{"compound": "triclinic AgCo2F12", "space_group": "#2", "method": "r²SCAN+U+rVV10", "B/G ratio": 1.55, "longitudinal speed of sound [km/s]": 3.62, "transverse wave speed cT [km/s]": 2.13, "mean acoustic wave velocity [km/s]": 2.36, "T_Debye [K]": 306, "minimum phonon thermal conductivity [W/m-K]": 0.83}
{"compound": "monoclinic Hf2Ti3TaN6", "space_group": "#12", "method": "r²SCAN", "remark": "metallic, and in good metals electrons carry most of the heat", "B/G ratio": 1.70, "longitudinal speed of sound [km/s]": 7.08, "transverse wave speed cT [km/s]": 4.06, "mean acoustic wave velocity [km/s]": 4.51, "T_Debye [K]": 615, "minimum phonon thermal conductivity [W/m-K]": 1.8}